Compound; Symmetry; System; Functional; Remark; Result
MgCdTe2; P-4m2, #115; -1.2% biaxial strain in the (001) plane; LAK; -; "energy relative to the unstrained cell 1.259 meV/atom; mean in-plane stress, positive in tension -0.458 GPa"
tellurium (Te); P3121, #152; +1.2% uniaxial strain along [0001]; DFT (PBEsol); doubtful: it relaxed to a cell whose proportions differ from the given one's by over 8%; "energy relative to the unstrained cell 0.814 meV/atom; uniaxial stress, positive in tension 0.700 GPa"
TiMoGeC3; P3m1; +1.6% biaxial strain in the (0001) plane, other dimensions held; hybrid DFT (HSE06); -; "energy relative to the unstrained cell 10.02 meV/atom; mean in-plane stress, positive in tension 7.767 GPa"